Simulation summary

At the r2SCAN with HSE06 band edges level, a N-for-S substitution in sulvanite Cu3VS4 (under the most favorable growth conditions for the defect) (remark: further charges may be stable) shows a formation energy with Fermi level at valence band top (charge 0) of 2.25 eV and a formation energy with Fermi level at valence band top (charge -1) of 3.16 eV.

According to r2SCAN+rVV10 with HSE06 band edges, interstitial H in ordered Ba0.5Ca0.5Te2 in P4/nbm (under the most favorable growth conditions for the defect) (remark: further charges may be stable) has a formation energy with Fermi level at valence band top (charge +1) of 1.95 eV and a formation energy with Fermi level at valence band top (charge -1) of 2.22 eV.

According to r2SCAN+rVV10 with HSE06 band edges, Mg vacancy in MgHgSe2 in P3m1 (in the growth that favours it most) has a formation energy with Fermi level at valence band top (charge +4) of 2.03 eV, a formation energy with Fermi level at valence band top (charge +3) of 1.50 eV, a formation energy with Fermi level at valence band top (charge +2) of 1.05 eV, a formation energy with Fermi level at valence band top (charge +1) of 1.72 eV, a formation energy with Fermi level at valence band top (charge 0) of 2.13 eV and a formation energy with Fermi level at valence band top (charge -1) of 2.21 eV.

At the r2SCAN with HSE06 band edges level, a missing Ti atom in Ba3Ti2O7 in Fmm2 (under the most favorable growth conditions for the defect) (remark: further charges may be stable) shows a formation energy with Fermi level at valence band top (charge -4) of 10.08 eV.

At the r2SCAN with HSE06 band edges level, Sn on In's site in AgIn5S8 in F-43m (site 16e at 0.63 0.63 0.63, in the growth that favours it most) shows a formation energy with Fermi level at valence band top (charge +1) of -1.00 eV and a formation energy with Fermi level at valence band top (charge 0) of -0.06 eV.

According to r2SCAN with HSE06 band edges, an As-for-S substitution in Ca2P2S6 in P2_1/c (4e position (0.27, 0.69, 0.95), grown under conditions most conducive to this defect) has a formation energy with Fermi level at valence band top (charge +3) of -0.73 eV, a formation energy with Fermi level at valence band top (charge +2) of -0.30 eV, a formation energy with Fermi level at valence band top (charge +1) of 0.28 eV, a formation energy with Fermi level at valence band top (charge 0) of 1.75 eV and a formation energy with Fermi level at valence band top (charge -1) of 3.57 eV.

According to r2SCAN with HSE06 band edges, interstitial As in xenotime-type HoAsO4 (under the most favorable growth conditions for the defect) has a formation energy with Fermi level at valence band top (charge +5) of -5.48 eV, a formation energy with Fermi level at valence band top (charge +4) of -4.16 eV, a formation energy with Fermi level at valence band top (charge +3) of -3.52 eV, a formation energy with Fermi level at valence band top (charge +2) of -1.14 eV, a formation energy with Fermi level at valence band top (charge +1) of 1.02 eV and a formation energy with Fermi level at valence band top (charge 0) of 5.16 eV.

At the r2SCAN with HSE06 band edges level, F on S's site in Zn8Se7S in F-43m (in the growth that favours it most) shows a formation energy with Fermi level at valence band top (charge +1) of -0.25 eV and a formation energy with Fermi level at valence band top (charge -1) of 3.75 eV.

At the r2SCAN with HSE06 band edges level, a missing O atom in SiO2 in C222_1 (growth environment most conducive to this defect, lattice site 8c (0.16, 0.22, 0.95)) (remark: further charges may be stable; From another starting structure this defect rearranged the whole cell, so a lower form exists, its energies are upper limits, and its levels may be wrong) shows a formation energy with Fermi level at valence band top (charge +1) of -0.28 eV and a formation energy with Fermi level at valence band top (charge 0) of 1.10 eV.

According to r2SCAN with HSE06 band edges, Hf vacancy in HfSnSi2O7 in C2 (in the growth that favours it most) (remark: further charges may be stable) has a formation energy with Fermi level at valence band top (charge 0) of 2.82 eV, a formation energy with Fermi level at valence band top (charge -2) of 6.22 eV, a formation energy with Fermi level at valence band top (charge -3) of 7.83 eV and a formation energy with Fermi level at valence band top (charge -4) of 10.32 eV.

According to r2SCAN with HSE06 band edges, P on As's site in Ga4AsP3 in P-43m (in the growth that favours it most) has a formation energy with Fermi level at valence band top (charge 0) of -0.01 eV.

At the r2SCAN with HSE06 band edges level, interstitial Ag in SrAgP in P63/mmc (in the growth that favours it most) (remark: further charges may be stable) shows a formation energy with Fermi level at valence band top (charge +1) of 2.31 eV, a formation energy with Fermi level at valence band top (charge 0) of 2.61 eV, a formation energy with Fermi level at valence band top (charge -1) of 2.90 eV, a formation energy with Fermi level at valence band top (charge -2) of 3.97 eV and a formation energy with Fermi level at valence band top (charge -3) of 5.31 eV.

At the r2SCAN with HSE06 band edges level, a missing Mg atom in Mg2CdO3 in P-3m1 (under the most favorable growth conditions for the defect) shows a formation energy with Fermi level at valence band top (charge +2) of 3.14 eV, a formation energy with Fermi level at valence band top (charge -1) of 4.87 eV and a formation energy with Fermi level at valence band top (charge -2) of 6.50 eV.

At the r2SCAN with HSE06 band edges level, a F-for-Se substitution in ordered Cd0.125Zn0.875Se in F-43m (16e position (0.87, 0.87, 0.87), grown under conditions most conducive to this defect) shows a formation energy with Fermi level at valence band top (charge +1) of -0.28 eV, a formation energy with Fermi level at valence band top (charge 0) of 1.72 eV and a formation energy with Fermi level at valence band top (charge -1) of 3.27 eV.

At the r2SCAN with HSE06 band edges level, interstitial O in ordered Ga0.5Al1.5O3 in R-3 (under the most favorable growth conditions for the defect) (remark: further charges may be stable) shows a formation energy with Fermi level at valence band top (charge +2) of 2.81 eV, a formation energy with Fermi level at valence band top (charge +1) of 3.23 eV, a formation energy with Fermi level at valence band top (charge 0) of 4.92 eV, a formation energy with Fermi level at valence band top (charge -1) of 8.91 eV and a formation energy with Fermi level at valence band top (charge -2) of 12.71 eV.

At the r2SCAN+rVV10 with HSE06 band edges level, interstitial I in K3OI in Pm-3m (under the most favorable growth conditions for the defect) shows a formation energy with Fermi level at valence band top (charge 0) of 3.51 eV and a formation energy with Fermi level at valence band top (charge -1) of 4.35 eV.

According to r2SCAN+rVV10 with HSE06 band edges, a Nb-for-Mo substitution in ordered MoSe1.5S0.5 in P3m1 (1a site, fractional coordinates 0, 0, 0, growth limit where the defect forms most readily) has a formation energy with Fermi level at valence band top (charge 0) of 0.19 eV and a formation energy with Fermi level at valence band top (charge -1) of 0.28 eV.

At the r2SCAN+rVV10 with HSE06 band edges level, F on O's site in C9H8O4S in P-1 (site 2i at 0.24 0.61 0.89, in equilibrium with the phases into which the crystal would decompose) shows a formation energy with Fermi level at valence band top (charge 0) of 2.60 eV, a formation energy with Fermi level at valence band top (charge -1) of 3.85 eV and a formation energy with Fermi level at valence band top (charge -2) of 7.63 eV.

According to r2SCAN+rVV10 with HSE06 band edges, a missing P atom in MgPSeS2 in C2/m (under the most favorable growth conditions for the defect) has a formation energy with Fermi level at valence band top (charge +1) of 0.74 eV, a formation energy with Fermi level at valence band top (charge 0) of 2.69 eV and a formation energy with Fermi level at valence band top (charge -1) of 4.44 eV.

At the r2SCAN with HSE06 band edges level, interstitial O in La3AgO6 in P2/m (in equilibrium with the phases into which the crystal would decompose) shows a formation energy with Fermi level at valence band top (charge 0) of 1.74 eV, a formation energy with Fermi level at valence band top (charge -1) of 3.33 eV and a formation energy with Fermi level at valence band top (charge -2) of 5.26 eV.

At the r2SCAN with HSE06 band edges level, interstitial H in Sr2CuGaO3S in P4/nmm (in the growth that favours it most) shows a formation energy with Fermi level at valence band top (charge +1) of 0.78 eV, a formation energy with Fermi level at valence band top (charge 0) of 2.59 eV and a formation energy with Fermi level at valence band top (charge -1) of 3.32 eV.

At the r2SCAN with HSE06 band edges level, a C-for-O substitution in NaPO3NH3 in P6_3 (at the chemical potentials of the host's decomposition phases) shows a formation energy with Fermi level at valence band top (charge +1) of 0.76 eV, a formation energy with Fermi level at valence band top (charge 0) of 3.12 eV, a formation energy with Fermi level at valence band top (charge -1) of 8.37 eV and a formation energy with Fermi level at valence band top (charge -2) of 13.98 eV.